With DFT-r2SCAN, we obtain for Zr4RhAg in P4/mmm, no. 123 a R(450 nm) of 59 %, a R(550 nm) of 59 %, a R(633 nm) of 59 % and a R(650 nm) of 59 %.